Simulation summary

* tetragonal BaGe₂Zn₂ (I4/mmm, No. 139): r2SCAN unit cell volume (10 atoms) 216.0 Å³
* hexagonal CaMg₃ (P6₃/mmc, No. 194): vdW-DF-cx volume of the conventional unit cell (Z = 2) 213.1 Å³
* monoclinic CdNaTe₂Tl (C2/m, No. 12): PET-OMAD-S (machine-learned potential) volume of the conventional unit cell 642.1 Å³, number of formula units Z 4, volume per atom 32.11 Å³
* orthorhombic Br₂Ga₂HgS₃ (Amm2, No. 38): r²SCAN+rVV10 unit-cell volume (16 atoms) 400.0 Å³, volume per atom 25.00 Å³
* monoclinic Al₅Cu₃Ru₂ (C2/m, No. 12): PBEsol unit cell volume 277.4 Å³, number of formula units Z 2
* hexagonal B₃Pd₇ (P6₃mc, No. 186): r²SCAN+rVV10 cell volume 243.6 Å³, number of formula units Z 2
* orthorhombic AlGa₂In (Pmmm, No. 47): r2SCAN unit cell volume 78.96 Å³, number of atoms in the cell 4
* Al2B6N5P3 (P3m1): GFN1-xTB (tight binding) volume of the unit cell (16 atoms) 155.0 Å³